Simulation summary

antiperovskite PbSc$_{3}$B by r²SCAN -> Sc 3d orbital occupancy per atom 1.7, Sc 3d-band center vs. E$_{F}$ (occupied states) -1.64 eV, Pb 6s orbital occupancy per atom 1.6, Pb 6s-band center vs. E$_{F}$ (occupied states) -8.83 eV, Pb 6p orbital occupancy per atom 3.4, Pb 6p-band center vs. E$_{F}$ (occupied states) -2.10 eV
tetragonal PtSr$_{2}$SbN [P4/mmm, #123] by r²SCAN+rVV10 -> Pt 5d orbital occupancy per atom 8.5, Pt 5d-band center vs. E$_{F}$ (occupied states) -3.74 eV, Sb 5s orbital occupancy per atom 1.8, Sb 5s-band center vs. E$_{F}$ (occupied states) -8.74 eV, Sb 5p orbital occupancy per atom 4.6, Sb 5p-band center vs. E$_{F}$ (occupied states) -1.77 eV
orthorhombic PrV$_{2}$O$_{9}$I [Pbcm, #57] by r²SCAN -> O 2p orbital occupancy per atom 4.8, occupied O 2p band centre relative to the VBM -2.13 eV
orthorhombic Sn$_{2}$Zr$_{5}$Si$_{2}$ [Cmce, #64] by r²SCAN -> Zr 4d orbital occupancy per atom 3.2, Zr 4d-band center vs. E$_{F}$ (occupied states) -1.88 eV, Sn 5s orbital occupancy per atom 1.4, Sn 5s-band center vs. E$_{F}$ (occupied states) -7.68 eV, Sn 5p orbital occupancy per atom 2.9, Sn 5p-band center vs. E$_{F}$ (occupied states) -2.41 eV
orthorhombic IrRhRuMo [Pmmm, #47] by r²SCAN -> Ir 5d orbital occupancy per atom 7.8, Ir 5d-band center vs. E$_{F}$ (occupied states) -3.73 eV
Rb4Zr3Te16 [C2/c] by r²SCAN+rVV10 -> Rb 4p orbital occupancy per atom 6.0, occupied Rb 4p band centre relative to the VBM -11.33 eV, Zr 4d orbital occupancy per atom 3.0, occupied Zr 4d band centre relative to the VBM -2.23 eV, Te 5s orbital occupancy per atom 1.9, occupied Te 5s band centre relative to the VBM -10.70 eV
BaAlF5 [C2/c] by r²SCAN -> Ba 5p orbital occupancy per atom 5.9, occupied Ba 5p band centre relative to the VBM -8.70 eV, Al 3p orbital occupancy per atom 0.5, occupied Al 3p band centre relative to the VBM -3.22 eV, F 2p orbital occupancy per atom 5.7, occupied F 2p band centre relative to the VBM -1.72 eV
Y2Cl3 [C2/m] by r²SCAN+rVV10 -> Y 4d orbital occupancy per atom 1.7, occupied Y 4d band centre relative to the VBM -2.43 eV, Cl 3p orbital occupancy per atom 5.4, occupied Cl 3p band centre relative to the VBM -5.75 eV
cubic Y$_{4}$GeP$_{3}$ [Pm$\bar{3}$m, #221] by r²SCAN -> Y 4d orbital occupancy per atom 2.0, Ge 4s orbital occupancy per atom 1.4, Ge 4s-band center vs. E$_{F}$ (occupied states) -7.63 eV, Ge 4p orbital occupancy per atom 3.0, Ge 4p-band center vs. E$_{F}$ (occupied states) -1.13 eV, P 3p orbital occupancy per atom 4.0
BaPtIn [P213] by r²SCAN -> Ba 5p orbital occupancy per atom 6.0, Ba 5p-band center vs. E$_{F}$ (occupied states) -13.96 eV, Pt 5d orbital occupancy per atom 9.3, Pt 5d-band center vs. E$_{F}$ (occupied states) -2.94 eV, In 5s orbital occupancy per atom 1.5, In 5s-band center vs. E$_{F}$ (occupied states) -5.44 eV
hexagonal MnVSi [P$\bar{6}$2m, #189] by r²SCAN -> V 3d orbital occupancy per atom 4.1, V 3d-band center vs. E$_{F}$ (occupied states) -1.88 eV, Mn 3d orbital occupancy per atom 5.9, Mn 3d-band center vs. E$_{F}$ (occupied states) -2.39 eV, Si 3p orbital occupancy per atom 3.2, Si 3p-band center vs. E$_{F}$ (occupied states) -3.85 eV
rhombohedral Bi$_{2}$SeS$_{2}$ [R$\bar{3}$m, #166] by r²SCAN+rVV10 -> Bi 6s orbital occupancy per atom 2.0, occupied Bi 6s band centre relative to the VBM -10.13 eV, Bi 6p orbital occupancy per atom 2.2, Se 4p orbital occupancy per atom 4.7, occupied Se 4p band centre relative to the VBM -2.17 eV, S 3p orbital occupancy per atom 4.6
orthorhombic BiSn$_{3}$ [Immm, #71] by r²SCAN+rVV10 -> Bi 6p orbital occupancy per atom 3.1, Bi 6p-band center vs. E$_{F}$ (occupied states) -3.06 eV
Ba3Ag4Ge4 [Immm] by r²SCAN -> Ge 4p orbital occupancy per atom 3.5, Ge 4p-band center vs. E$_{F}$ (occupied states) -2.02 eV
Al2Se2S [C2/m] by r²SCAN+rVV10 -> Al 3p orbital occupancy per atom 1.7, Se 4p orbital occupancy per atom 4.6, occupied Se 4p band centre relative to the VBM -2.11 eV, S 3p orbital occupancy per atom 4.7, occupied S 3p band centre relative to the VBM -2.98 eV
tetragonal GaCo$_{2}$Ta$_{2}$Sb [I$\bar{4}$2d, #122] by r²SCAN -> Ga 4p orbital occupancy per atom 2.6, occupied Ga 4p band centre relative to the VBM -2.23 eV, Sb 5s orbital occupancy per atom 1.4, occupied Sb 5s band centre relative to the VBM -10.40 eV, Sb 5p orbital occupancy per atom 3.6, occupied Sb 5p band centre relative to the VBM -3.90 eV
Ti4TaIn [C2/m] by r²SCAN -> In 5p orbital occupancy per atom 2.7, In 5p-band center vs. E$_{F}$ (occupied states) -2.43 eV
rhombohedral SnTa$_{3}$P$_{6}$O$_{24}$ [R3, #146] by r²SCAN -> Sn 5s orbital occupancy per atom 0.6, occupied Sn 5s band centre relative to the VBM -12.80 eV, Sn 5p orbital occupancy per atom 0.8, occupied Sn 5p band centre relative to the VBM -9.55 eV, Ta 5d orbital occupancy per atom 2.2, occupied Ta 5d band centre relative to the VBM -7.76 eV
orthorhombic Ir$_{3}$MgCa$_{3}$ [Cmcm, #63] by r²SCAN -> Ir 5d orbital occupancy per atom 8.5, Ir 5d-band center vs. E$_{F}$ (occupied states) -2.49 eV
monoclinic Au$_{2}$Cu$_{6}$Ge [P2/m, #10] by r²SCAN -> Cu 3d orbital occupancy per atom 9.8, Cu 3d-band center vs. E$_{F}$ (occupied states) -2.89 eV, Au 5d orbital occupancy per atom 9.7, Au 5d-band center vs. E$_{F}$ (occupied states) -4.96 eV, Ge 4s orbital occupancy per atom 1.6, Ge 4s-band center vs. E$_{F}$ (occupied states) -8.92 eV
monoclinic BaH$_{2}$Te$_{2}$O$_{8}$ [P2$_{1}$/c, #14] by r²SCAN -> Ba 5p orbital occupancy per atom 5.9, occupied Ba 5p band centre relative to the VBM -9.82 eV, H 1s orbital occupancy per atom 0.3, occupied H 1s band centre relative to the VBM -6.09 eV, Te 5s orbital occupancy per atom 0.7, occupied Te 5s band centre relative to the VBM -9.62 eV
monoclinic BiAcTl$_{2}$S$_{4}$ [P2/m, #10] by r²SCAN+rVV10 -> Tl 6s orbital occupancy per atom 1.9, occupied Tl 6s band centre relative to the VBM -4.32 eV, Tl 6p orbital occupancy per atom 0.9, Bi 6s orbital occupancy per atom 2.0, occupied Bi 6s band centre relative to the VBM -10.14 eV, Bi 6p orbital occupancy per atom 2.1
tetragonal Pt$_{4}$Mg [I4/m, #87] by r²SCAN -> Pt 5d orbital occupancy per atom 9.1, Pt 5d-band center vs. E$_{F}$ (occupied states) -3.30 eV
triclinic C$_{11}$H$_{11}$CuNO$_{7}$ [P$\bar{1}$, #2] by r²SCAN+rVV10 -> C 2p orbital occupancy per atom 2.5, occupied C 2p band centre relative to the VBM -5.28 eV, O 2p orbital occupancy per atom 4.8, occupied O 2p band centre relative to the VBM -4.03 eV